DFT results

| crystal | symmetry | theory | CIELAB lightness L* | CIELAB a* | b* value | chroma in the CIE L*a*b* colour space |
|---|---|---|---|---|---|---|
| YPdGe3 | Cmmm | r²SCAN | 79 | 1 | -1 | 2 |
| In5Bi2 | C2/m | r²SCAN+rVV10 | 90 | -1 | -1 | 1 |
| rhombohedral La₈As₃Te₄S | R3̄m | r²SCAN+rVV10 | 55 | -7 | -6 | 9 |
| NbVCrFe | F-43m | r²SCAN | 80 | 1 | 3 | 3 |
| L10 CoPt | - | r²SCAN | 84 | -1 | 0.00 | 1 |
| Y3Pt2Ge4 | C2/m | r²SCAN | 73 | 2 | 6 | 7 |
| LaCu6Al5 | Fddd | r²SCAN | 82 | 0.00 | 0.00 | 0.00 |
| monoclinic La₄CS₃ | P2/c | r²SCAN | 50 | 0.00 | 0.00 | 0.00 |
| monoclinic Au₇Zn₃ | C2/m | r²SCAN | 86 | 3 | 11 | 11 |
| tetragonal Sr₅AgIn₄ | P4/mmm | r²SCAN | 80 | 5 | 1 | 5 |
| K3Ag2Cl7 | I4/mmm | r²SCAN+rVV10 | 41 | 29 | 47 | 55 |
| tetragonal Ba₂PtAu₃In₄ | P4̄m2 | r²SCAN | 85 | -1 | 11 | 11 |
| Pd5ZnAl2 | Pbam | r²SCAN | 84 | 0.00 | 7 | 7 |
| tetragonal VPdGa₂ | P4/mmm | r²SCAN | 79 | 0.00 | 2 | 2 |
| tetragonal RuRhPd | P4/nmm | r²SCAN | 91 | 0.00 | 3 | 3 |
| monoclinic La₂Y₂Mg | C2/m | r²SCAN | 83 | 0.00 | 1 | 1 |
| orthorhombic Mg₅TaPt₆ | Cmmm | r²SCAN | 83 | -2 | 4 | 4 |
| orthorhombic CaNiGeSi | Cmcm | r²SCAN | 69 | 3 | 0.00 | 3 |
| monoclinic Sc₃SnTe₂ | C2/m | r²SCAN+rVV10 | 69 | 2 | 2 | 3 |
| rhombohedral Sc₃Au₂Zn₇ | R3̄m | r²SCAN | 74 | 7 | 4 | 8 |
| tetragonal LaAgInGa₂ | I4̄m2 | r²SCAN | 79 | 0.00 | -1 | 1 |
| monoclinic GaSn₄ | C2/m | r²SCAN | 95 | 0.00 | 0.00 | 0.00 |
| orthorhombic SrCaAuZn | Amm2 | r²SCAN | 83 | 5 | 11 | 13 |
| Li2FeRh3O8 | R-3m | r²SCAN+U | 52 | -1 | -5 | 5 |
| 1T-CoTe₂ | - | r²SCAN+rVV10 | 79 | -4 | 3 | 5 |
| monoclinic BaPdZrS₃ | P2₁/m | r²SCAN | 63 | -2 | 2 | 2 |
| Nb8PdSi2Sb4 | I-42m | r²SCAN | 78 | 0.00 | 4 | 4 |
| orthorhombic HfZr₅N₃ | Cmmm | r²SCAN | 71 | 0.00 | 1 | 1 |
| tetragonal Rh₂PdSn₂ | P4/mbm | r²SCAN | 72 | -2 | 5 | 6 |
| cubic GdPb₃ | Pm3̄m | r²SCAN | 87 | 2 | 2 | 3 |
| cubic Ba₃SiO | Pm3̄m | r²SCAN+rVV10 | 69 | -3 | 9 | 9 |
| Ni2FeGa | P4/mmm | r²SCAN | 80 | 1 | -3 | 3 |